{"compound": "ScLa2InO6", "space_group": "R3", "method": "DFT-r2SCAN", "conventional cell volume (hexagonal axes) [Å³]": 416.2, "number of formula units Z": 3}
{"compound": "hexagonal Lu5Ge3", "space_group": "P63/mcm", "method": "MACE-MPA-0 (a learned potential that was trained on PBE), at its own relaxed structure and not DFT's", "cell volume V [Å³]": 375.8, "number of atoms in the cell": 16}
{"compound": "In4AlP5", "space_group": "R3m", "method": "SevenNet-l3i5 (machine-learned potential)", "cell volume V (hexagonal axes) [Å³]": 758.1, "number of formula units Z": 3, "volume per atom [Å³]": 25.27}
{"compound": "CsFeF4", "space_group": "P-62m", "method": "DFT-r2SCAN", "volume of the conventional unit cell (18 atoms) [Å³]": 315.5}